Simulation summary

r²SCAN + SOC run on TaNb2VTe8 [R3m] finished: Ta orbital magnetic moment (spin quantization axis along c) = -0.035 μ_B, V orbital magnetic moment (spin quantization axis along c) = -0.010 μ_B
r²SCAN + SOC run on Cr4Se8Sn [#216] finished: m_orb(Cr) for M ∥ a = -0.006 μ_B
r²SCAN + SOC run on Co2Ga2Ir2MnTi [#115] finished: Ti orbital magnetic moment (spin quantization axis along c) = 0.000 μ_B
r²SCAN + SOC run on Co5NiPt6 [#71] finished: orbital magnetic moment of nickel with spins along the b axis = 0.064 μ_B
r²SCAN + SOC run on Hf2Fe2Ge2C [C2/m] finished: orbital magnetic moment of hafnium with spins along the b axis = -0.003 μ_B, orbital magnetic moment of iron with spins along the b axis = 0.081 μ_B, orbital magnetic moment of germanium with spins along the b axis = 0.003 μ_B
r²SCAN + SOC run on FeCoNi3 [Cmcm] finished: Co orbital magnetic moment (spin quantization axis along c) = 0.071 μ_B, m_orb(Co) for M ∥ a = 0.071 μ_B
r²SCAN + SOC run on Fe9V2Zr [#166] finished: V orbital magnetic moment (spin quantization axis along c) = -0.051 μ_B, m_orb(V) for M ∥ a = -0.049 μ_B
r²SCAN + SOC run on Fe3Rh4Sc [#123] finished: Sc orbital magnetic moment (spin quantization axis along c) = -0.002 μ_B, m_orb(Sc) for M ∥ a = -0.003 μ_B
r²SCAN + SOC run on Rb3Cr(O2)4 [I-42m] finished: Cr orbital magnetic moment (spin quantization axis along c) = -0.023 μ_B, m_orb(Cr) for M ∥ a = -0.008 μ_B
r²SCAN + SOC run on CrFeIr2 [#47] finished: m_orb(Cr) for M ∥ a = 0.076 μ_B, m_orb(Fe) for M ∥ a = 0.072 μ_B, Cr orbital magnetic moment (spin quantization axis along c) = 0.077 μ_B, Fe orbital magnetic moment (spin quantization axis along c) = 0.081 μ_B